Simulation summary

According to r2SCAN+rVV10, BiIn2Se4I [Pnma] has a CBM effective mass of 0.47 m_0.
At the r2SCAN+rVV10 level, C14H17NO5 [P21] shows a CBM effective mass of 22.00 m_0.
At the r2SCAN+rVV10 level, cubic V3Ge(100) on top of cubic TaN(100) shows a work of separation of 3.22 J/m^2, a shortest interatomic distance across the interface of 1.94 Å and a Φ(V3Ge) − Φ(TaN) of 0.678 eV.
At the r²SCAN level, apatite-type Ba5(AsO4)3Cl shows an rms atomic displacement of barium per Cartesian direction at 0 K of 0.038 Å, an rms atomic displacement of arsenic per Cartesian direction at 0 K of 0.038 Å, an rms atomic displacement of oxygen per Cartesian direction at 0 K of 0.067 Å and an rms atomic displacement of chlorine per Cartesian direction at 0 K of 0.060 Å.
At the HSE06 level, Ti3C2 [R3m] (remark: doubtful: it includes the strain energy of another functional's geometry) shows a formation energy from the elements of -0.9 eV/atom.
According to r²SCAN, Th5Cu6(081) [Cmmm] has a work function φ of 3.5 eV.
According to r²SCAN, Cs2SnCl5Br [I4mm] (keeping the Cs2GeCl5Br lattice) (remark: doubtful) has an orientationally averaged effective hole mass (harmonic average) of 1.349 m_0.
According to r2SCAN with spin–orbit coupling, free carriers (electrons) in Lu2Si2O7 [P43212] has a highest power factor normalised by the relaxation time at 300 K of 2.8 ×10¹⁰ W/(m K² s), a highest power factor normalised by the relaxation time at 600 K of 6.9 ×10¹⁰ W/(m K² s) and a highest power factor normalised by the relaxation time at 900 K of 11 ×10¹⁰ W/(m K² s).
According to MACE-MPA-0 (machine-learned potential), La3CeCu2O8 [Amm2] has an atomic volume of 14 Å³ per atom.
According to r2SCAN+U, SrLa2GeO6 [Cmcm] (NSP calculation) has a theoretical electronic band gap of 2.6 eV.
According to LDA, MnPtNi2N [P4/mmm] has an atomic volume of 11 Å³ per atom.
According to r2SCAN+U+rVV10, Pb2WF8 [P-1] has a formation energy relative to the convex hull of 0.0 meV/atom and a ρ_calc of 7.94 g/cc.